First-principles data

With PBEsol, we obtain for La2MnAlO6 (space group C2/m, no. 12) (remark: other calculations of this phase find no net moment) a total spin moment per formula unit of 4.0 μB.

Calculations on CrCo2Si (space group Fm-3m, no. 225) with AM05 yield a total spin moment per formula unit of 4.0 μB.

Calculations on SrRu2Si2 (space group I4/mmm, no. 139) with r2SCAN yield a total spin moment per formula unit of 0.00 μB.

Calculations on Ti2Nb2C3 (space group C2/m, no. 12) with r2SCAN yield a total spin moment per formula unit of 0.00 μB.

Calculations on BaMnF6 (space group R-3m, no. 166) with r2SCAN+U (remark: the magnetic order is undecided) yield a total spin moment per formula unit of 3.00 μB.

With r2SCAN+U, we obtain for CoMnF6 (space group P-1, no. 2) a total spin moment per formula unit of 0.00 μB.

With r2SCAN+rVV10, we obtain for Tl2CdTe2 (space group Cmc21) a total spin moment per formula unit of 0.00 μB.

With r2SCAN+U, we obtain for Li4Fe3TiO8 (space group C2/m, no. 12) a total spin moment per formula unit of 0.00 μB.

With r2SCAN+rVV10, we obtain for Mg3Br4Cl2 (space group C2/m, no. 12) a total spin moment per formula unit of 0.00 μB.

With r2SCAN+rVV10, we obtain for Li2SnSiS4 (space group I-42m, no. 121) a total spin moment per formula unit of 0.00 μB.

Calculations on NbBeB (space group Pmma, no. 51) with r2SCAN yield a total spin moment per formula unit of 0.00 μB.

Calculations on Sr2GaNbO6 (space group I4/m, no. 87) with r2SCAN yield a total spin moment per formula unit of 0.00 μB.

Calculations on Ga2SbP (space group P-4m2, no. 115) with HSE06 yield a total spin moment per formula unit of 0.00 μB.

With r2SCAN+rVV10, we obtain for CoFeO(PO4) (space group C2/c, no. 15) a total spin moment per formula unit of 0.00 μB.

Calculations on YRu3AlBi (space group P-6m2) with AM05 yield a total spin moment per formula unit of 0.00 μB.

Calculations on TaBeB (space group P-6m2, no. 187) with r2SCAN yield a total spin moment per formula unit of 0.00 μB.

Calculations on ScRu2B3 (space group Cmcm) with PBEsol yield a total spin moment per formula unit of 0.00 μB.

Calculations on KCa5Sb3 (space group P4/nmm, no. 129) with r2SCAN+rVV10 yield a total spin moment per formula unit of 0.00 μB.

Calculations on Y2NiRh3 (space group P6_3/mmc, no. 194) with r2SCAN yield a total spin moment per formula unit of 0.86 μB.

With r2SCAN-L, we obtain for NaCrS2 (sodium chromium disulfide) (space group P-3m1, no. 164) (remark: other calculations of this phase find no net moment) a total spin moment per formula unit of 3.0 μB.

Calculations on copper metaborate CuB2O4 with r2SCAN+D3 yield a total spin moment per formula unit of 0.67 μB.

With r2SCAN+rVV10, we obtain for LaHfSbO6 (space group Pna2_1, no. 33) a total spin moment per formula unit of 0.00 μB.

With r2SCAN, we obtain for LiMn3Fe4O12 (space group Im-3) (remark: another spin order may be lower) a total spin moment per formula unit of 30.0 μB.

Calculations on GdPd2In (space group Fm-3m, no. 225) with r2SCAN yield a total spin moment per formula unit of 0.00 μB.